DFT results

Q: What does HSE give for LaYCu2Ge2 (space group P-3m1, no. 164)?
A: The calculated E_gap is 0.0 eV.

Q: What does HSE give for SbAsO3 (space group P21/c, no. 14)?
A: The calculated E_gap is 4.3 eV.